DFT results

hexagonal BO9Pr3W (space group #173) (T/K = 300) was studied in DFT (r2SCAN), where its median free path (heat carriers) equals 31 nm, its median speed (heat carriers) equals 2.7 km/s and its median lifetime (heat carriers) equals 9.7 ps. Within DFT (r2SCAN), K2Sm2IrO7 (space group R-3c) (at 300 K) is found to have a median free path (heat carriers) of 34 nm, a median speed (heat carriers) of 2.3 km/s and a median lifetime (heat carriers) of 12 ps. rhombohedral F6MnZn (space group #148) (T/K = 600) was studied in r²SCAN+U, where its median free path (heat carriers) equals 7.9 nm, its median speed (heat carriers) equals 3.1 km/s and its median lifetime (heat carriers) equals 2.8 ps. Within DFT (r2SCAN), SrMo2O4(AsO4)2 (space group P21/c) (at 600 K) is found to have a median free path (heat carriers) of 2.1 nm, a median speed (heat carriers) of 2.0 km/s and a median lifetime (heat carriers) of 1.3 ps. orthorhombic MgNiO4Si (space group #62) (T/K = 600) was studied in r²SCAN+U, where its median free path (heat carriers) equals 14 nm, its median speed (heat carriers) equals 4.3 km/s and its median lifetime (heat carriers) equals 3.3 ps. Within DFT (r2SCAN), Tb2TiO5 (space group Pnma) (at 300 K) is found to have a median free path (heat carriers) of 75 nm, a median speed (heat carriers) of 3.0 km/s and a median lifetime (heat carriers) of 23 ps. CsSmCdSe3 (space group Cmcm) (at 300 K) was studied in r²SCAN+rVV10, where its median free path (heat carriers) equals 12 nm, its median speed (heat carriers) equals 1.4 km/s and its median lifetime (heat carriers) equals 9.5 ps. Within DFT (r2SCAN), LaVO4 (space group I41/a) (at 300 K) is found to have a median free path (heat carriers) of 23 nm, a median speed (heat carriers) of 2.8 km/s and a median lifetime (heat carriers) of 6.4 ps. monoclinic CuO2Rb3 (space group #14) (T/K = 300) was studied in DFT (r2SCAN), where its median free path (heat carriers) equals 12 nm, its median speed (heat carriers) equals 1.6 km/s and its median lifetime (heat carriers) equals 6.1 ps. AlDyO3 perovskite (T/K = 600) was studied in DFT (r2SCAN), where its median free path (heat carriers) equals 31 nm, its median speed (heat carriers) equals 3.2 km/s and its median lifetime (heat carriers) equals 9.1 ps. Within DFT (r2SCAN), orthorhombic Ba4GaO8Sb (space group #65) (T/K = 300) is found to have a median free path (heat carriers) of 37 nm, a median speed (heat carriers) of 2.5 km/s and a median lifetime (heat carriers) of 12 ps. Y2ScAlO6 (space group P21/c) (at 300 K) was studied in DFT (r2SCAN), where its median free path (heat carriers) equals 58 nm, its median speed (heat carriers) equals 4.0 km/s and its median lifetime (heat carriers) equals 10 ps. trirutile Bi2MgO6 (T/K = 300) was studied in DFT (r2SCAN), where its median free path (heat carriers) equals 75 nm, its median speed (heat carriers) equals 2.8 km/s and its median lifetime (heat carriers) equals 24 ps. Within DFT (r2SCAN), rutile GeO2 (T/K = 300) is found to have a median free path (heat carriers) of 62 nm, a median speed (heat carriers) of 4.9 km/s and a median lifetime (heat carriers) of 12 ps. hexagonal CrN2 (space group #187) (T/K = 600) was studied in DFT (r2SCAN), where its median free path (heat carriers) equals 54 nm, its median speed (heat carriers) equals 6.1 km/s and its median lifetime (heat carriers) equals 8.2 ps. ZnSnAsP (space group R3m) (at 300 K) was studied in DFT (r2SCAN), where its median free path (heat carriers) equals 280 nm, its median speed (heat carriers) equals 2.3 km/s and its median lifetime (heat carriers) equals 110 ps. Ba3AlP3 (space group Cmce) (at 300 K) was studied in r²SCAN+rVV10, where its median free path (heat carriers) equals 40 nm, its median speed (heat carriers) equals 1.9 km/s and its median lifetime (heat carriers) equals 16 ps. Within r²SCAN+U, orthorhombic BaF4Ni (space group #36) (T/K = 300) is found to have a median free path (heat carriers) of 24 nm, a median speed (heat carriers) of 2.4 km/s and a median lifetime (heat carriers) of 7.7 ps. Within r²SCAN+U, monoclinic CuNiO2 (space group #12) (T/K = 600) is found to have a median free path (heat carriers) of 28 nm, a median speed (heat carriers) of 3.4 km/s and a median lifetime (heat carriers) of 7.5 ps. rhombohedral P2S3Se3Sn (space group #146) (T/K = 300) was studied in r²SCAN+rVV10, where its median free path (heat carriers) equals 73 nm, its median speed (heat carriers) equals 2.3 km/s and its median lifetime (heat carriers) equals 26 ps. WC-type TeZr (T/K = 600) was studied in DFT (r2SCAN), where its median free path (heat carriers) equals 24 nm, its median speed (heat carriers) equals 2.5 km/s and its median lifetime (heat carriers) equals 8.8 ps. AgSbO3 (space group C2/m) (at 300 K) was studied in DFT (r2SCAN), where its median free path (heat carriers) equals 11 nm, its median speed (heat carriers) equals 2.4 km/s and its median lifetime (heat carriers) equals 4.6 ps. Zr2Si (space group I4/mcm) (at 300 K) was studied in DFT (r2SCAN), where its median free path (heat carriers) equals 190 nm, its median speed (heat carriers) equals 3.5 km/s and its median lifetime (heat carriers) equals 52 ps. Within DFT (r2SCAN), rhombohedral Al4CuInS8 (space group #160) (T/K = 300) is found to have a median free path (heat carriers) of 92 nm, a median speed (heat carriers) of 3.3 km/s and a median lifetime (heat carriers) of 21 ps.